First-principles data

At the r²SCAN+rVV10 and r²SCAN level, 3R-MoTe2 shows an elastic constant (C11) of 128 GPa, an elastic constant (C12) of 33.4 GPa, an elastic constant (C13) of 13.9 GPa, an elastic constant (C33) of 37.6 GPa, an elastic constant (C44) of 15.1 GPa and an elastic constant (C14) of 3.5 GPa.
According to r2SCAN, Hf2ZrP2 [P4/mbm] has an elastic constant (C11) of 267 GPa, an elastic constant (C12) of 46.4 GPa, an elastic constant (C13) of 123 GPa, an elastic constant (C33) of 237 GPa, an elastic constant (C44) of 98.4 GPa and an elastic constant (C66) of 92.9 GPa.
According to r2SCAN, KSbBr2F4 [P42/m] has an electrons per atom (filled shells, Br 4p) of 5.3, a band centre from the valence band top (filled shells, Br 4p) of -0.75 eV, an electrons per atom (filled shells, F 2p) of 5.6 and a band centre from the valence band top (filled shells, F 2p) of -3.33 eV.
At the r2SCAN level, Fe4Co8Ga3Ge [R-3m] shows a mean Bader basin volume (Fe) of 10.5 Å³, a mean Bader basin volume (Co) of 11.6 Å³, a mean Bader basin volume (Ga) of 11.6 Å³ and a mean Bader basin volume (Ge) of 13.1 Å³.
At the HSE06+SOC level, InAsS [P21/m] shows a undoped conductivity over relaxation time (best conducting, 300 K) of 19 ×10¹⁸ per Ω m s, a undoped conductivity over relaxation time (best conducting, 900 K) of 36 ×10¹⁸ per Ω m s, a undoped conductivity over relaxation time (second, 300 K) of 8.9 ×10¹⁸ per Ω m s, a undoped conductivity over relaxation time (second, 600 K) of 13 ×10¹⁸ per Ω m s and a undoped conductivity over relaxation time (second, 900 K) of 19 ×10¹⁸ per Ω m s.
At the r²SCAN+rVV10 level, glassy Sb47Te30Ge23 (remark: a learned potential made the glass; this method failed its lab check; its conductivities tend to be low) shows a Allen-Feldman thermal conductivity (100 K) of 0.149 W/(m K), a Allen-Feldman thermal conductivity (150 K) of 0.155 W/(m K), a Allen-Feldman thermal conductivity (200 K) of 0.157 W/(m K), a Allen-Feldman thermal conductivity (250 K) of 0.158 W/(m K), a Allen-Feldman thermal conductivity (400 K) of 0.160 W/(m K) and a Allen-Feldman thermal conductivity (500 K) of 0.160 W/(m K).
According to r2SCAN, Zn6VO4(PO4)3 [P1] has an elastic constant (C11) of 79.9 GPa, an elastic constant (C12) of 21.6 GPa, an elastic constant (C13) of 27.9 GPa, an elastic constant (C22) of 53.0 GPa, an elastic constant (C23) of 14.5 GPa and an elastic constant (C33) of 65.4 GPa.
At the r2SCAN level, Ru3Si7 [Im-3m] shows a volume of 14.7 Å³ per atom.
According to r²SCAN+rVV10, Cu2TeBr [P4mm] has an electrons per atom (filled shells, Cu 3d) of 9.8, a band centre from the Fermi level (filled shells, Cu 3d) of -2.66 eV, an electrons per atom (filled shells, Te 5s) of 1.9, a band centre from the Fermi level (filled shells, Te 5s) of -11.58 eV, an electrons per atom (filled shells, Te 5p) of 4.4 and a band centre from the Fermi level (filled shells, Te 5p) of -3.20 eV.
According to r²SCAN with HSE06 band edges, an Al atom occupying a Sn lattice site in K2NiF4-type Sr2SnO4 [I4/mmm] (remark: further charges may be stable) has a transition level above valence band (0/-1) of 1.39 eV and a transition level below conduction band (0/-1) of 3.12 eV.
At the r2SCAN level, Li2In2GeS6 [Cc] shows a mean Bader basin volume (Li) of 4.1 Å³, a mean Bader basin volume (In) of 18.1 Å³, a mean Bader basin volume (Ge) of 12.1 Å³ and a mean Bader basin volume (S) of 32.7 Å³.
According to r2SCAN, Be2NiO3 [Cmc21] has a net magnetic moment of 0.00 μB per atom.
According to r2SCAN, CdAl4Sb4Te [R3m] has a volume of 30.5 Å³ per atom.
At the r2SCAN level, Ti4AsPN2 [P-6m2] shows an electrons per atom (filled shells, Ti 3d) of 2.8, a band centre from the Fermi level (filled shells, Ti 3d) of -2.88 eV, an electrons per atom (filled shells, As 4s) of 1.6, a band centre from the Fermi level (filled shells, As 4s) of -11.64 eV, an electrons per atom (filled shells, As 4p) of 3.7 and a band centre from the Fermi level (filled shells, As 4p) of -3.65 eV.
At the r2SCAN level, AgAlGeO4 [I-4] shows a highest polar longitudinal frequency of 924 cm-1.
According to r²SCAN+rVV10, ordered LaSb0.5P0.5 [P4/mmm] has an absorption of a small sphere in water (400 to 700 nm) of 11 μm²/μm³ and an absorption of a small sphere in water (700 to 1350 nm) of 4.8 μm²/μm³.
According to PET-OMat-S (machine-learned potential), WRu2Zn [P4/mmm] (remark: without LO-TO splitting) has a highest zone-center phonon frequency of 209 cm⁻¹.
According to HSE06, the Ca2Fe7O11 (001) surface [C2/m] (O-terminated, with Fe beneath, from the bulk band edges) has a surface electron affinity of 4.21 eV.
According to r2SCAN, YPd9Bi2 [P4/mmm] has a states at the Fermi level per eV per atom of its element (Y 4d) of 0.20, a states at the Fermi level per eV per atom of its element (Pd 4d) of 0.24, a states at the Fermi level per eV per atom of its element (Bi 6s) of 0.030 and a states at the Fermi level per eV per atom of its element (Bi 6p) of 0.64.
According to r2SCAN, PtCuZn [Imm2] has a states at Fermi level with spin-orbit coupling of 0.29 per eV per atom and a cohesive energy with spin-orbit coupling of 3.85 eV/atom.
According to HSE06, a W atom occupying a Ti site in glassy O60Sr20Ti20 (remark: this method missed its lab check; a learned potential made the glass) has a standard deviation over sites of the vertical level above valence band (charge +2 to +1) of 0.17 eV, a standard deviation over sites of the vertical level above valence band (charge +1 to +2) of 0.17 eV, a standard deviation over sites of the vertical level above valence band (charge 0 to +1) of 0.23 eV and a standard deviation over sites of the vertical level above valence band (charge -1 to 0) of 0.32 eV.
According to r²SCAN+rVV10, NaLi2Tl3Br6 [C2/m] has an energy above hull of 44 meV/atom, a cohesive energy of 3.01 eV/atom, a density of 5.54 g/cm³ and a formation energy with spin-orbit coupling of -1.269 eV/atom.
At the r2SCAN level, Y6As3P2S [C2/m] shows a shear modulus of 61.7 GPa, a Young's modulus of 150 GPa, a Poisson ratio of 0.21, a density of 5.02 g/cm³, a hydrostatic bulk modulus of 87.4 GPa and a universal anisotropy index of 0.41.
At the r2SCAN level, GaAl5As6 [P3m1] shows a calculated band gap of 1.73 eV.